DFT results

* aluminum monoxycarbide (Al2CO) in R-3m: DFT-r2SCAN VBM shift per unit temperature at room temperature excluding lattice expansion 0.10 meV/K, zero-point renormalization of the valence band maximum at fixed lattice parameters 166 meV, VBM renormalization at room temperature without thermal expansion 180 meV
* Hf3GeO8 in I-42m: DFT-r2SCAN temperature coefficient of the conduction band edge at room temperature (fixed lattice) -0.45 meV/K, CBM ZPR (fixed lattice) -260 meV, CB edge energy shift ΔE_c at room temperature excluding lattice expansion -334 meV